Simulation summary

Ti₃MnO₇ [P1̄]
functional: r2SCAN
unit cell volume (Z = 2): 234.3 Å³

Ca₂Li₂PAs [P6̄m2]
functional: PBEsol
conventional cell volume: 116.4 Å³
number of atoms in the cell: 6

In2NP [Pmm2]
functional: PBEsol
unit cell volume: 238.0 Å³
number of formula units Z: 3
volume per atom: 19.84 Å³

cubic CsPbBr3 [Pm-3m]
functional: PBE
cell volume (Z = 1): 216.8 Å³

In₄NAs₂Bi [I4̄]
functional: r2SCAN
conventional cell volume: 425.9 Å³
number of atoms in the cell: 16

Ca3Cu4Zn4 [I-43m]
functional: r2SCAN
volume of the unit cell: 416.5 Å³
number of atoms in the cell: 22
volume per atom: 18.93 Å³

TeO₂ [P2₁/m]
functional: r2SCAN+D4
cell volume V (Z = 2): 94.32 Å³

B1 BaSe
functional: PBEsol
cell volume V (Z = 4): 281.0 Å³
volume per atom: 35.12 Å³

1T-Ta₂CS₂
functional: r2SCAN
unit cell volume: 83.10 Å³
number of formula units Z: 1

Pd₄LaCaGe₄ [C2/m]
functional: PBEsol
unit-cell volume: 375.9 Å³
number of formula units Z: 2
volume per atom: 18.80 Å³

Cd₃Hg₂MgS₃Te₃ [P31m]
functional: SevenNet-l3i5 (machine-learned potential)
volume of the conventional unit cell (Z = 1): 370.0 Å³

Mo₅Hf [Cmmm]
functional: PBEsol
unit cell volume: 191.8 Å³
number of atoms in the cell: 12
volume per atom: 15.99 Å³

Ti₄O₅ [I4/m]
functional: PET-OMat-S (machine-learned potential)
volume of the conventional unit cell (Z = 2): 183.9 Å³
volume per atom: 10.22 Å³

Hf₂TaZr [Fm3̄m]
functional: LDA
unit cell volume: 314.1 Å³
number of formula units Z: 4
volume per atom: 19.63 Å³

Hg₂Mg₃Sr [P6/mmm]
functional: r2SCAN
conventional cell volume: 153.1 Å³
number of atoms in the cell: 6

CsCuSe [Cmcm]
functional: MS-PBEl
unit cell volume: 526.3 Å³
number of atoms in the cell: 12

ZrSm₃Rb₃Se₈ [R3̄m]
functional: r2SCAN+rVV10
unit-cell volume (hexagonal axes): 1451 Å³
number of formula units Z: 3

PbCuTb [P6₃mc]
functional: r2SCAN
cell volume V: 134.5 Å³
number of formula units Z: 2

Al₂HgO₄ [Fd3̄m]
functional: r2SCAN
unit-cell volume: 605.4 Å³
number of formula units Z: 8

PdCrO4 [Pmn21]
functional: r2SCAN
unit cell volume (Z = 2): 118.8 Å³
volume per atom: 9.900 Å³

RhGa4 [P-421c]
functional: PBEsol
volume of the unit cell: 159.5 Å³
number of atoms in the cell: 10

HgMgSe₂ [P4̄m2]
functional: r2SCAN+rVV10
conventional cell volume: 109.8 Å³
number of formula units Z: 1

RhPtAl2 [P4/mmm]
functional: PBE
unit cell volume (4 atoms): 56.65 Å³

TiW3Si2 [P3212]
functional: r2SCAN
unit cell volume: 261.5 Å³
number of formula units Z: 3
volume per atom: 14.53 Å³

PbIn₂I₆ [R3]
functional: r2SCAN
conventional cell volume (hexagonal axes): 1161 Å³
number of formula units Z: 3

IrLaPO [P4/nmm]
functional: r2SCAN
unit-cell volume: 138.9 Å³
number of formula units Z: 2

Cu₂AgBr₄ [I4̄]
functional: GFN1-xTB (tight binding)
unit cell volume (Z = 2): 409.9 Å³

Bi₃In₄Au₃ [P3m1]
functional: r2SCAN
volume of the conventional unit cell (10 atoms): 270.1 Å³

La3Ru2Sn3 [C2/m]
functional: r2SCAN
unit cell volume: 417.0 Å³
number of formula units Z: 2

Al₂LaSb [P4/mmm]
functional: r2SCAN+SOC
volume of the unit cell (Z = 1): 96.46 Å³
volume per atom: 24.12 Å³

YSc₅O₉ [P31m]
functional: SevenNet-0 (machine-learned potential)
volume of the unit cell: 175.9 Å³
number of formula units Z: 1

In3Ga2AlSb6 [P-4m2]
functional: LDA
volume of the unit cell (12 atoms): 370.8 Å³